Calculated properties

## monoclinic Ge$_2$ON$_2$ (No. 9)
r2SCAN results
distance to the next valence band: 0.07 eV

## tetragonal neptunium americium oxide (NpAm$_4$O$_{10}$) (No. 139)
r2SCAN results
magnetisation: 1.37 T
spin polarisation at Fermi level: 100 %

## Li8NbSe6 (R-3)
r2SCAN results
density: 3.70 g/cm³
energy above competing phases: 82 meV/atom
cohesive energy: 3.55 eV/atom

## monolayer phosphorene on Mo(100)
r²SCAN+rVV10 results
remark: the sheet didn't stay whole
unrelaxed work of separation: 6.77 J/m²
spacing: 1.54 Å
work function of the contact: 3.89 eV
change of vacuum level on adding the sheet: 0.657 eV

## hexagonal Al$_3$Lu$_2$C$_3$N (No. 194)
r2SCAN results
volume: 12.4 Å³/atom

## trigonal Sn$_4$VS$_3$Se$_7$ (No. 156), In-on-Sn substitution (site 2 of 4), on 1 of 12 sublattice sites
HISS results
largest spin moment on one atom: 1.947 μB

## tetragonal scandium zirconium indium boride (Sc$_2$ZrInB) (No. 123)
r2SCAN results
field gradient Vzz (Sc): -10.0 ×10²¹ V/m²
field gradient's asymmetry (Sc): 0.14
quadrupole coupling size (Sc): 53.4 MHz
highest NQR line (Sc): 11.4 MHz
field gradient Vzz (Zr): -26.0 ×10²¹ V/m²
field gradient's asymmetry (Zr): 0.00

## cubic intermetallic HfPdAuGa (No. 216)
r2SCAN results
computed band gap with spin-orbit coupling: 0.00 eV

## monoclinic cesium potassium silver antimonide (CsKAgSb) (No. 11)
MACE-MPA-0 (machine-learned potential) results
lowest optical phonon at the zone centre (negative if imaginary): 38.55 cm⁻¹

## tetragonal barium calcium cobalt nitride (BaCa$_4$Co$_2$N$_4$) (No. 130)
r2SCAN results
field gradient Vzz (Ba): 26.0 ×10²¹ V/m²
field gradient's asymmetry (Ba): 0.00
quadrupole coupling size (Ba): 149 MHz
highest NQR line (Ba): 74.3 MHz
field gradient Vzz (Ca): -3.48 ×10²¹ V/m²
field gradient's asymmetry (Ca): 0.71

## trigonal RuKTeO$_6$(11$\bar{2}$0) surface (No. 149), film thickness 5.2 Å
HSE06 results
remark: not the ground state
surface energy: 0.39 J/m2

## orthorhombic intermetallic ZrNbFe (No. 38)
r2SCAN results
bulk modulus: 131 GPa

## triclinic calcium silver copper fluoride (Ca$_2$AgCuF$_8$) (No. 2), 300 K
r2SCAN results
frequency below which heat is carried in 100 nm grains (50%): 64 cm-1
frequency below which heat is carried in 100 nm grains (90%): 238 cm-1

## ZrCu (Pnma)
r2SCAN results
plasma frequency: 2.48 eV
rms Fermi velocity: 2.75 ×10⁵ m/s
resistivity times mean free path: 23.5 ×10⁻¹⁶ Ω m²
lowest plasma frequency: 2.17 eV
highest plasma frequency: 2.70 eV
resistivity times mean free path along best axis: 19.6 ×10⁻¹⁶ Ω m²

## tetragonal yttrium copper scandium telluride (YCu$_2$ScTe$_4$) (No. 82)
r²SCAN+rVV10 results
formation energy: -0.76 eV/atom

## rhombohedral strontium yttrium iridium oxide (Sr$_3$YIrO$_6$) (No. 167)
r2SCAN results
Frohlich mass (hole): 3.9 m_e
Frohlich mass (electron): 2.2 m_e